HSE06 + spin-orbit coupling run on Al0.5Ga0.5N/Al0.6875Ga0.3125N on AlN(0001) (remark: this method failed a lab check: barrier for holes) finished: valence-band edge of Al0.5Ga0.5N above that of Al0.6875Ga0.3125N = 0.148 eV
a dielectric-dependent hybrid + spin-orbit coupling run on β-Al1.25In0.25Ga0.5O3/β-AlGaO3 on β-AlGaO3(−201) (remark: this method failed a lab check: barrier for holes) finished: valence-band edge of β-Al1.25In0.25Ga0.5O3 above that of β-AlGaO3 = 0.151 eV